Crystal, Space group, Theory, Result
FeMoO3, "R-3, #148", r²SCAN+U, "unit cell volume (hexagonal axes, Z = 6) 332.7 Å³"
Sr2ZnSbO6, "P21/c, #14", r2SCAN, conventional cell volume 254.0 Å³; number of formula units Z 2
Li2PtSi2, I41/amd, r2SCAN, unit cell volume 289.4 Å³; number of formula units Z 4; volume per atom 14.47 Å³
CuF, F-43m, optB86b-vdW, cell volume 112.0 Å³; number of formula units Z 4; volume per atom 14.00 Å³
MgCu2SiSSe3, "Cm, #8", r2SCAN, unit cell volume 336.5 Å³; number of atoms in the cell 16
YScF6, "Pmn21, #31", r2SCAN, unit cell volume 550.1 Å³; number of atoms in the cell 48
BAlAs2, "P3m1, #156", SevenNet-0 (machine-learned potential), volume of the conventional unit cell 73.22 Å³; number of atoms in the cell 4
C14 LaOs2, -, MS2, cell volume V 223.8 Å³; number of atoms in the cell 12